Computed values

We ran HSE06 on Co3Si (Cmcm) (remark: doubtful: it relaxed to a cell whose proportions differ from the given one's by over 8%) and found that its magnetic moment is 1.2 μB per atom.
We ran r²SCAN on FeMnAs (P-62m) and found that its magnetic moment is 0.0 μB per atom.
We ran rVV10 on FeNb2S6 (Cm) (Cm order with 56% unlike pairs) and found that its magnetic moment is 0.1 μB per atom.
When FePd2Pt (P4/mmm) is calculated with r²SCAN, the magnetic moment is 1.0 μB per atom.